First-principles data

PET-OMat-S+D3(BJ) (machine-learned potential) predicts that NiSi3P4 (I-42m) ((001) in-plane biaxial strain of -4.5%, no out-of-plane cell relaxation) has an E(ε) − E(0) of 58.86 meV per atom and an average in-plane stress (tensile positive) of -13.53 GPa.
r2SCAN+rVV10 gives a 2D form of orthorhombic thallium(I) iodide (number of layers: 1) an energy of cleavage of 0.35 J/m².
DFT (r2SCAN) predicts that KAg5Nb2O8 (P-4) has a computed band-gap energy of 1.05 eV.
SevenNet-l3i5 (machine-learned potential) predicts that CuWAl6 (P4/mmm) has a ΔH_f of -0.09 eV/atom.
GLLB-SC gives NaCl-type strontium sulphide (biaxially strained by +1.2% in the (001) plane) a computed minimum direct band gap of 5.314 eV. Experiment gives unstrained SrS (NaCl structure, Fm-3m) a smallest direct gap of 4.83 eV (2 K, at X).
r2SCAN+rVV10 predicts that Rb2PtAl2S5 (Imm2) has a net magnetic moment μ of 0.00 Bohr magnetons per atom.
DFT (r2SCAN) gives RuSe2 (I-42d) a calculated density of 5.64 g/cm3, an energy relative to the most stable decomposition products of 488 meV per atom, a cohesive energy E_c of 3.82 eV/atom and a density of states at the Fermi level of 0.77 per eV per atom. As measured, RuSe2 (Pa-3) has a cohesive energy of 4.59 eV per atom (heats of formation). As measured, RuSe2 (pyrite, Pa-3) has a density of 8.25 g/cm³.
DFT-PBE gives ordered Cd0.5Zn0.5Se (P3m1) (remark: without LO-TO splitting) a highest optical phonon frequency at Γ of 195 1/cm.